Computed values

Sr2Bi2O2Se3 in C2/m, interstitial H by HSE06 -> E(+1/-1) - E_VBM 1.30 eV, E_CBM - E(+1/-1) 0.39 eV
monoclinic SrSnV2O8 in No. 15, Si-on-vanadium substitution by HSE06 (remark: further charges may be stable) -> E(0/-1) - E_VBM 1.65 eV, E_CBM - E(0/-1) 3.20 eV
monoclinic BaGa2As2 in No. 14, Te-on-As substitution, atomic position 4e: 0.24, 0.68, 0.05 by HSE06 (remark: further charges may be stable) -> E(+1/-1) - E_VBM 1.60 eV, E_CBM - E(+1/-1) 0.13 eV
cubic perovskite BaSnO3, N-on-O substitution by HSE06 -> E(+1/0) - E_VBM 1.24 eV, E_CBM - E(+1/0) 1.27 eV, E(0/-1) - E_VBM 2.22 eV, E_CBM - E(0/-1) 0.29 eV
rhombohedral Mg3V2O8 in No. 166, Al-on-Mg substitution by HSE06 -> E(+1/0) - E_VBM 4.24 eV, E_CBM - E(+1/0) 0.74 eV
monoclinic Sr3CaHf4O12 in No. 6, Hf vacancy, 2c site (0.49, 0.25, 0.97) by r²SCAN with HSE06 band edges -> E(0/-4) - E_VBM 1.77 eV, E_CBM - E(0/-4) 4.13 eV
scheelite-type CaZnF4, Ca-on-Zn antisite by r²SCAN with HSE06 band edges -> E(+1/0) - E_VBM 1.74 eV, E_CBM - E(+1/0) 6.01 eV
AlN, Ge–H defect pair (Ge_Al–H_i) by PBE0 -> E(+2/0) - E_VBM 3.08 eV, E(0/-2) - E_VBM 5.49 eV
ZnTe, Al–Cl defect pair (Al_Zn–Cl_Te) by r2SCAN (remark: the host may rearrange around Al_Zn–Cl_Te(0); Al_Zn–Cl_Te can rearrange into a lower defect) -> E(+2/0) - E_VBM 1.04 eV
rhombohedral BaTiO3 in No. 160, Ru-on-Ti substitution by r²SCAN with HSE06 band edges (remark: further charges may be stable) -> E(+1/0) - E_VBM 2.19 eV, E_CBM - E(+1/0) 1.77 eV, E(0/-1) - E_VBM 2.48 eV, E_CBM - E(0/-1) 1.48 eV, E(-1/-2) - E_VBM 2.65 eV, E_CBM - E(-1/-2) 1.31 eV
monoclinic LaTa3O9 in No. 12, F-on-O substitution, 4i site at (0.32, 0, 0.0) by HSE06 -> E(+1/0) - E_VBM 3.79 eV, E_CBM - E(+1/0) 0.00 eV
triclinic Bi6Ti3TeO18 in No. 1, Sn-on-Bi substitution, position 1a, x/a = 0, y/b = 0, z/c = 0 by r²SCAN with HSE06 band edges -> E(+1/-1) - E_VBM 2.12 eV, E_CBM - E(+1/-1) 1.63 eV
cubic Bi12TiO20 in No. 197, Pb-on-Bi substitution by DD-RSH-CAM -> E(+1/-1) - E_VBM 1.49 eV, E_CBM - E(+1/-1) 2.68 eV
triclinic Ti2O(PO4)2 in No. 2, Si-on-Ti substitution, 2i site at (0.14, 0.38, 0.31) by HSE06 -> E(+1/0) - E_VBM 0.67 eV, E_CBM - E(+1/0) 4.13 eV
α-quartz SiO2, As–C defect pair (As_Si–C_O) by r2SCAN (remark: As_Si–C_O(+1) can rearrange into a lower defect; As_Si–C_O can rearrange into a lower defect) -> E(+1/0) - E_VBM 2.09 eV
tetragonal MgCdSi2As4 in No. 82, Cd vacancy by r²SCAN with HSE06 band edges -> E(+2/0) - E_VBM 0.06 eV, E_CBM - E(+2/0) 1.82 eV, E(0/-1) - E_VBM 0.12 eV, E_CBM - E(0/-1) 1.77 eV, E(-1/-2) - E_VBM 0.45 eV, E_CBM - E(-1/-2) 1.44 eV